According to DFT-r2SCAN, La₂RuCuN in P4/mmm has a bare Drude plasma energy of 4.08 eV, a minimum unscreened plasma energy over polarizations of 3.99 eV, a lowest plasmon energy ħω_pl of 11.78 eV, a localised surface plasmon Q factor (−ε1/ε2) for 633 nm light of 0.30, a total solar absorptance of an opaque surface of 44 % and a visible light transmittance of a 10 nm film of 29 %. According to DFT-r2SCAN, Ni5Cu in P4/mmm has a bare Drude plasma energy of 6.68 eV, a minimum unscreened plasma energy over polarizations of 6.48 eV, a lowest plasmon energy ħω_pl of 5.02 eV, a localised surface plasmon Q factor (−ε1/ε2) for 633 nm light of 0.69, a total solar absorptance of an opaque surface of 27 % and a visible light transmittance of a 10 nm film of 21 %. According to DFT-r2SCAN, ZrCoCu in Cmcm has a bare Drude plasma energy of 4.02 eV, a minimum unscreened plasma energy over polarizations of 3.62 eV, a lowest plasmon energy ħω_pl of 14.92 eV, a localised surface plasmon Q factor (−ε1/ε2) for 633 nm light of 0.04, a total solar absorptance of an opaque surface of 37 % and a visible light transmittance of a 10 nm film of 16 %. According to DFT-r2SCAN, MgTi₂Ir₂CuAl₂ in P-4m2 has a bare Drude plasma energy of 2.60 eV, a minimum unscreened plasma energy over polarizations of 2.42 eV, a lowest plasmon energy ħω_pl of 17.77 eV, a total solar absorptance of an opaque surface of 52 %, a visible light transmittance of a 10 nm film of 16 % and a hyperbolic bandwidth of 0.00 eV. At the r2SCAN+rVV10 level, CuPdTe₃ in P2₁/m shows a bare Drude plasma energy of 2.77 eV, a minimum unscreened plasma energy over polarizations of 1.75 eV, a lowest plasmon energy ħω_pl of 16.91 eV, a localised surface plasmon Q factor (−ε1/ε2) for 633 nm light of 0.55, a total solar absorptance of an opaque surface of 36 % and a visible light transmittance of a 10 nm film of 26 %. At the DFT-r2SCAN level, SrMg₂Zn₂ in C2/m shows a bare Drude plasma energy of 5.27 eV, a minimum unscreened plasma energy over polarizations of 4.35 eV, a lowest plasmon energy ħω_pl of 10.20 eV, a localised surface plasmon Q factor (−ε1/ε2) for 633 nm light of 0.61, a total solar absorptance of an opaque surface of 30 % and a visible light transmittance of a 10 nm film of 32 %. According to DFT-r2SCAN, CaNi5Ga2 in Immm has a bare Drude plasma energy of 4.00 eV, a minimum unscreened plasma energy over polarizations of 2.88 eV, a lowest plasmon energy ħω_pl of 13.62 eV, a localised surface plasmon Q factor (−ε1/ε2) for 633 nm light of 0.43, a total solar absorptance of an opaque surface of 36 % and a visible light transmittance of a 10 nm film of 25 %. According to DFT-r2SCAN, VMoCo₆ in P-6m2 has a bare Drude plasma energy of 2.91 eV, a minimum unscreened plasma energy over polarizations of 2.69 eV, a lowest plasmon energy ħω_pl of 12.03 eV, a total solar absorptance of an opaque surface of 32 %, a visible light transmittance of a 10 nm film of 6 % and a hyperbolic bandwidth of 0.00 eV. According to DFT-r2SCAN, EuAg₂Si₂ in I4/mmm has a bare Drude plasma energy of 3.79 eV, a minimum unscreened plasma energy over polarizations of 3.07 eV, a total solar absorptance of an opaque surface of 47 %, a visible light transmittance of a 10 nm film of 35 % and an average interband ε₂ between 800 and 2500 nm of 31. At the DFT-r2SCAN level, SrScCu₁₀ in Pmmm shows a bare Drude plasma energy of 5.21 eV, a minimum unscreened plasma energy over polarizations of 3.83 eV, a lowest plasmon energy ħω_pl of 7.82 eV, a localised surface plasmon Q factor (−ε1/ε2) for 633 nm light of 0.72, a total solar absorptance of an opaque surface of 30 % and a visible light transmittance of a 10 nm film of 38 %. At the DFT-r2SCAN level, Pd₅Au₂Ga in I4/mmm shows a bare Drude plasma energy of 4.04 eV, a minimum unscreened plasma energy over polarizations of 3.56 eV, a localised surface plasmon Q factor (−ε1/ε2) for 633 nm light of 0.60, a total solar absorptance of an opaque surface of 32 %, a visible light transmittance of a 10 nm film of 24 % and a hyperbolic bandwidth of 0.00 eV. At the DFT-r2SCAN level, LiSr₂Pd₄As₃ in P-4m2 shows a bare Drude plasma energy of 3.39 eV, a minimum unscreened plasma energy over polarizations of 2.70 eV, a lowest plasmon energy ħω_pl of 13.35 eV, a localised surface plasmon Q factor (−ε1/ε2) for 633 nm light of 0.30 and a total solar absorptance of an opaque surface of 49 %. According to DFT-r2SCAN, Fe₂Rh₃Cu in P4/mmm has a bare Drude plasma energy of 5.18 eV, a minimum unscreened plasma energy over polarizations of 4.96 eV, a total solar absorptance of an opaque surface of 39 %, a visible light transmittance of a 10 nm film of 14 %, a hyperbolic bandwidth of 0.00 eV and an average interband ε₂ between 800 and 2500 nm of 26. According to DFT-r2SCAN, YNiCu₂Zn in Imm2 has a bare Drude plasma energy of 5.44 eV, a minimum unscreened plasma energy over polarizations of 4.54 eV, a lowest plasmon energy ħω_pl of 12.51 eV, a localised surface plasmon Q factor (−ε1/ε2) for 633 nm light of 0.54, a total solar absorptance of an opaque surface of 31 % and a visible light transmittance of a 10 nm film of 28 %. At the DFT-r2SCAN level, CuAl in I41/amd shows a bare Drude plasma energy of 8.00 eV, a minimum unscreened plasma energy over polarizations of 7.47 eV, a lowest plasmon energy ħω_pl of 16.78 eV, a localised surface plasmon Q factor (−ε1/ε2) for 633 nm light of 1.4, a total solar absorptance of an opaque surface of 23 % and a visible light transmittance of a 10 nm film of 24 %. According to DFT-r2SCAN, HoNiAl2 in Cmcm has a bare Drude plasma energy of 3.98 eV, a minimum unscreened plasma energy over polarizations of 3.14 eV, a lowest plasmon energy ħω_pl of 15.11 eV, a localised surface plasmon Q factor (−ε1/ε2) for 633 nm light of 0.09, a total solar absorptance of an opaque surface of 43 % and a visible light transmittance of a 10 nm film of 24 %.